DFT results

## AgTeTl (space group Pnma, orthorhombic)
B1WC results
calculated bandgap energy: 1.29 eV

## AsGdTe (space group Pnma, orthorhombic)
r2SCAN+rVV10 results
magnetic moment per atom: 0.00 μ_B/atom